DFT results

formula; space group; method; remark; enthalpy of formation [eV/atom]; lab value
calcium nickel platinum germanide Ca2NiPt4Ge3; P-4m2, tetragonal; r²SCAN; -; -0.76; -
Ba-Mg-In compound Ba3MgIn2; P4/mmm, tetragonal; r²SCAN; -; -0.37; -
Ru-Al compound RuAl3; Pm-3m, cubic; r²SCAN; -; -0.41; -
BaCa2Au2; Cmc21; r²SCAN; -; -0.67; -
TlAsOF4; P21/c; r²SCAN; -; -2.08; -
erbium scandium indium nitride ErSc3In2N6; P3m1, trigonal; r²SCAN; -; -1.46; -
titanium disilicide; Pnma, orthorhombic; r²SCAN; -; -0.46; TiSi2 (Fddd): formation enthalpy = -42.9 kcal/mol (298 K)
Lu-In-Al compound LuIn2Al; P4/mmm, tetragonal; SCAN; doubtful: it includes the strain energy of another functional's geometry; -0.43; -
Pt-In-Al compound Pt8InAl2; C2/m, monoclinic; r²SCAN; -; -0.60; -
Cu5Te2Se2; C2/m, monoclinic; r²SCAN; -; -0.08; -
tin lead silicide Sn2Pb3Si3; R3m, rhombohedral; SevenNet-0 (machine-learned potential); -; 0.20; -
La-Cu-Ag compound LaCu5Ag; Pnma, orthorhombic; r²SCAN; -; -0.14; -
yttrium gallium oxide Y3GaO6; Cmc2_1, orthorhombic; r2SCAN+rVV10; -; -3.50; -
calcium lanthanum iron oxide Ca2LaFeO6; Fm-3m, cubic; SCAN; not the ground state; -2.53; -
ordered Hg0.5Cd0.5S; P3m1, trigonal; PET-OMAD-S (machine-learned potential); -; -0.41; -
CsGeO6Br; P312, trigonal; HSE; -; -0.61; -